Simulation summary

When Ti<sub>2</sub>HfCN<sub>2</sub> (I4/mmm) is calculated with LDA, the density of electronic states g(E) within roughly 0.2 eV on either side of the Fermi level is 0.357 states/eV per atom.

When L12 PdCu<sub>3</sub> (Pm-3m) (at the lattice parameters of AuCu<sub>3</sub>) is calculated with PBEsol, the density of electronic states g(E) within roughly 0.2 eV on either side of the Fermi level is 0.366 states/eV per atom.

When hexagonal NiSb is calculated with r2SCAN, the density of electronic states g(E) within roughly 0.2 eV on either side of the Fermi level is 0.464 states/eV per atom, the ⟨v<sub>F</sub>⟩ is 7.142 10⁵ m/s, the shear modulus (VRH average) is 58.25 GPa, the Hill-averaged Young's modulus is 151.1 GPa, the elastic tensor component C<sub>11</sub> is 198.3 GPa and the elastic tensor component C<sub>12</sub> is 101.7 GPa.

We ran PBEsol on A15 V<sub>3</sub>Sn (Pm-3n) and found that its density of electronic states g(E) within roughly 0.2 eV on either side of the Fermi level is 1.447 states/eV per atom.